First-principles data

Compound & Symmetry & Method & Remark & Bulk modulus divided by modulus of rigidity & Longitudinal sound velocity v$_{L}$ [km s⁻¹] & Transverse sound velocity [km s⁻¹] & v$_{m}$ [km s⁻¹] & Debye temperature T$_{D}$ [K] & κ$_{min}$ [W m⁻¹ K⁻¹] \\
\hline
Ga$_{8}$La$_{3}$ & Immm & DFT-r2SCAN & metallic, and in good metals electrons carry most of the heat & 1.49 & 4.57 & 2.72 & 3.01 & 320 & 0.71 \\